DFT results

At the HSE06 with spin-orbit coupling where it matters, at 300 K level, rock-salt PbTe (Fm-3m) (carriers: electrons) shows an n-type DOS effective mass m<sub>d</sub>* at the HSE06 level of 0.14 mₑ.
At the HSE06 with spin-orbit coupling where it matters, at 300 K level, PrHfSbO<sub>6</sub> (P312) (remark: without spin-orbit coupling) shows an n-type DOS effective mass m<sub>d</sub>* at the HSE06 level of 0.49 mₑ.
According to HSE06 with spin-orbit coupling where it matters, at 300 K, ScSbSe<sub>2</sub>S (Pnma) (carriers: electrons) has an n-type DOS effective mass m<sub>d</sub>* at the HSE06 level of 1.36 mₑ.
At the HSE06 with spin-orbit coupling where it matters, at 300 K level, ordered In<sub>0.5</sub>Al<sub>0.5</sub>N (Pna2<sub>1</sub>) shows an n-type DOS effective mass m<sub>d</sub>* at the HSE06 level of 0.23 mₑ.